r2SCAN+rVV10 gives MgTeO4 in P2/c a density ρ of 5.48 g/cm³, an energy relative to the most stable decomposition products of -56 meV atom⁻¹ and an E_coh of 4.46 eV atom⁻¹.
r2SCAN+rVV10 predicts that triclinic Na3CaW4O7N5 in No. 1 has a density ρ of 7.32 g/cm³, an energy relative to the most stable decomposition products of 38 meV atom⁻¹ and an E_coh of 5.88 eV atom⁻¹.
r2SCAN+U predicts that monoclinic Li2Mn2O5 in No. 5 has a density ρ of 4.17 g/cm³.
r2SCAN+rVV10 predicts that NaAuSe in Cmcm (no spin) has a density ρ of 6.91 g/cm³ and an E_coh of 3.22 eV atom⁻¹.
r²SCAN gives tetragonal Nb5Ge3 in No. 140 a density ρ of 8.50 g/cm³, an energy relative to the most stable decomposition products of 13 meV atom⁻¹, an E_coh of 6.02 eV atom⁻¹ and a density of states at the Fermi energy of 0.45 per eV per atom. Experiment gives Nb5Ge3 (I4/mcm) a density of 8.55 g/cm³ (W5Si3 type, X-ray density).
r2SCAN+rVV10 predicts that orthorhombic TiSnF8 in No. 31 has a density ρ of 4.15 g/cm³, an energy relative to the most stable decomposition products of 36 meV atom⁻¹ and an E_coh of 4.67 eV atom⁻¹.
r²SCAN gives tetragonal BeB2Te4 in No. 82 (spin polarisation off) a density ρ of 5.69 g/cm³ and an E_coh of 3.54 eV atom⁻¹.
optB86b-vdW predicts that orthorhombic LiHS·H2O in No. 36 has a density ρ of 1.34 g/cm³ and an energy relative to the most stable decomposition products of -9 meV atom⁻¹.
r²SCAN gives monoclinic ZnTeO4 in No. 13 a density ρ of 6.375 g/cm³, a ⟨d_NN⟩ of 1.916 angstrom, an a of 4.704 angstrom, a unit-cell edge length b of 5.659 angstrom, a c-axis length of 5.042 angstrom and a conventional unit-cell parameter β of 94.10 deg.
r²SCAN predicts that rhombohedral RaMg(CO3)2 in No. 166 has a density ρ of 4.89 g/cm³, an energy relative to the most stable decomposition products of -7 meV atom⁻¹ and an E_coh of 5.85 eV atom⁻¹.
r²SCAN predicts that rhombohedral YCrN2 in No. 166 has a density ρ of 6.12 g/cm³, an energy relative to the most stable decomposition products of 106 meV atom⁻¹ and an E_coh of 5.60 eV atom⁻¹.
r2SCAN+rVV10 predicts that trigonal Pm3Ac2As2S2 in No. 164 has a density ρ of 7.02 g/cm³, an energy relative to the most stable decomposition products of 44 meV atom⁻¹ and a density of states at the Fermi energy of 0.38 per eV per atom.